Task: estimate the r2SCAN result for Ba3Ga2Sn2 (Immm).
Answer: E_hull 0.0 meV/atom, cohesive energy (E_coh) 3.36 eV per atom, electronic DOS g(EF) 0.32 per eV per atom, bare electronic specific heat coefficient γ 5.18 mJ/(mol K²), mass density 5.33 g cm⁻³ and SOC-corrected formation energy -0.741 eV per atom

Q: What does r²SCAN+rVV10 give for Ge14Te50Se36 glass (remark: a learned potential made the glass; the alloy has partly unmixed)?
A: The vibrational entropy at room temperature is 5.59 k_B per atom and the phonon zero-point energy is 21.8 meV/atom.